First-principles data

Crystal	Space group	Theory	Elastic constant C13 [GPa]	Elastic constant C33 [GPa]	Elastic constant C44 [GPa]	Poisson's ratio (Hill average)	Longitudinal speed of sound in a polycrystal [km/s]	Transverse speed of sound in a polycrystal [km/s]
MoRu2Si	P4/mmm	r2SCAN	223.8	429.6	163.5	0.283	7.015	3.858